Computed values

When Co2NiAl3 [P4/mmm] (on the lattice of Co2PtAl3) is calculated with DFT (PBEsol), the D(E) averaged from about 0.2 eV below to about 0.2 eV above E_F is 0.404 states/eV per atom.
We ran r2SCAN+rVV10 on HgCdTe₂(100) [zincblende (110)] on MgWO₄(11-1), coincidence cell 4 and found that its work of separation per unit area is 0.330 J/m^2, its minimum atom–atom distance between film and substrate is 2.30 Å and its interface dipole is -0.100 eV.
When La2HfPt4Ge3 [P-4m2] is calculated with DFT (r2SCAN), the free-carrier plasma frequency is 2.99 eV, the rms electron group velocity at E_F is 3.39 ×10⁵ m/s, the interconnect figure of merit ρλ is 20.7 ×10⁻¹⁶ Ω m², the minimum plasma energy ħω_p is 2.37 eV, the maximum plasma frequency is 3.25 eV and the ρ_0λ along the best axis is 17.7 ×10⁻¹⁶ Ω m².
We ran DFT (PBEsol) on Mg₂Zn₄Se₅S [P1, #1] and found that its orientationally averaged effective hole mass (harmonic average) is 0.321 m₀.
We ran r2SCAN+rVV10 on ordered InSe₀.₇₅S₀.₂₅ [P6₃mc, #186] and found that its n(In 5s) per atom summed over filled states is 1.1, its mean energy of the filled indium 5s states measured from the valence band edge is -5.65 eV, its n(In 5p) per atom summed over filled states is 1.7, its n(Se 4p) per atom summed over filled states is 4.4, its mean energy of the filled selenium 4p states measured from the valence band edge is -2.74 eV and its n(S 3p) per atom summed over filled states is 4.6.
We ran r2SCAN with HSE06 band edges on a vacancy on the aluminum sublattice in Ca₃Al₂P₄ [C2/c, #15] (in the growth that favours it most) (remark: further charges may be stable) and found that its formation energy (charge -3, Fermi level at VBM) is 4.93 eV.
We ran rev-vdW-DF2 on SnPt2S2Se4 [P3m1] (+1.2% uniaxial strain along [1-100]) and found that its D(E) averaged from about 0.2 eV below to about 0.2 eV above E_F is 0.151 states/eV per atom, its E_strain is 1.020 meV per atom and its applied uniaxial stress (σ > 0 for tension) is 1.272 GPa.
When C₃₂H₂₈Co₃N₆O₁₀ [P-1, #2] is calculated with r2SCAN+rVV10, the calculated smallest direct band-gap energy E_g,dir is 1.28 eV.
We ran r2SCAN+rVV10 on Co(C10H8N2)(C2O4) [C2] and found that its magnetization M is 0.00 μB per atom.
We ran r2SCAN shifted to the HSE06 gap on Rb3Mg2H7 [I4/mmm] and found that its threshold energy for direct absorption of 1 per micrometer is 4.71 eV, its calculated optical absorption onset relative to E_g is 0.46 eV, its threshold energy for direct absorption of 10 per micrometer is 5.06 eV, its α_direct at λ = 589 nm is 0.00 per μm and its η_max of an ideal 0.5 μm thick solar cell (direct transitions only) is 0.0 %.
We ran DFT (r2SCAN) on a VNi₃ contact to H-terminated diamond(111) and found that its interface energy per unit area is 1.33 J/m^2.
We ran DFT (r2SCAN) on Y₃Mg₂TiS₈ [R-3m, #166] (at 600 K) and found that its κ_lat is 3.4 W/(m·K), its isotopically pure lattice thermal conductivity is 3.4 W/(m·K), its lattice thermal conductivity at a crystallite size of 100 nm is 2.2 W/(m·K), its lattice thermal diffusivity is 2.0 mm²/s, its ρc_v is 1.72 MJ/(m³ K) and its specific-heat-weighted anharmonic phonon linewidth in percent of frequency is 3.1.
We ran r2SCAN+rVV10 on Cs₂NaScP₂ [Ibam, #72] and found that its mean atoms-in-molecules (AIM) basin volume for Cs is 38.7 Å^3, its mean atoms-in-molecules (AIM) basin volume for Na is 9.9 Å^3, its mean atoms-in-molecules (AIM) basin volume for Sc is 12.2 Å^3 and its mean atoms-in-molecules (AIM) basin volume for P is 42.4 Å^3.
We ran HSE06+D3 on (C₂H₅ON)(As₄O₆) [C2, #5] and found that its calculated VBM–CBM gap is 5.27 eV.
When HfZr3B4 [Cm] is calculated with PET-OMAD-S (machine-learned potential), the lowest optical phonon frequency at Γ (imaginary shown as negative) is 147.2 1/cm.
When Zr₃Sn₂ON [P2/m, #10] is calculated with DFT (r2SCAN), the crystallographic density D_x is 7.50 g/cm³, the energy above the lowest-energy combination of other phases is 268 meV per atom, the cohesion energy is 5.82 eV atom⁻¹ and the DOS at the Fermi level is 0.38 per eV per atom.
When Zr₂MnSi₂ [P4/mbm, #127] is calculated with DFT (r2SCAN), the free-carrier plasma frequency is 2.78 eV, the rms electron group velocity at E_F is 3.08 ×10⁵ m/s, the interconnect figure of merit ρλ is 21.1 ×10⁻¹⁶ Ω m², the minimum plasma energy ħω_p is 2.34 eV, the maximum plasma frequency is 2.97 eV and the ρ_0λ along the best axis is 18.4 ×10⁻¹⁶ Ω m².
When Ca2Tc3O8 [C2/m] is calculated with hybrid DFT (HSE06), the magnetization M is 0.00 μB per atom.
We ran r2SCAN+rVV10 on TlSn5Br12 [C2/m] and found that its magnetization M is 0.06 μB per atom.
We ran DFT (r2SCAN) on Ca₂PdAu₃Cd₂ [P3m1, #156] (on the lattice of Ca2PdAu3In2) and found that its average nearest-neighbor distance is 2.877 Å and its ⟨d⟩ from the Cd site to its 6 NNs is 2.834 Å.
When Y2CuGa3 [Cm] is calculated with PET-OMAD-S (machine-learned potential) (remark: without LO-TO splitting), the highest Γ-point phonon frequency is 222 1/cm.
We ran DFT (r2SCAN) on substitutional nitrogen on the oxygen site complexed with substitutional tantalum on the tin site in rutile SnO₂ [P4₂/mnm, #136] (remark: N_O–Ta_Sn(+6) may not be converged; the host may rearrange around N_O–Ta_Sn(+6)) and found that its E(+6/+1) - E_VBM is -0.36 eV.
When CGa4Cl6O [R3m] is calculated with HSE06+D3(BJ), the atomic volume is 25.2 Å3/atom.
We ran hybrid DFT (HSE06) on the (010) surface of Nb11Mo [Cmmm] (20.8 Å film) and found that its D(E) averaged from about 0.2 eV below to about 0.2 eV above E_F is 1.078 states/eV per atom.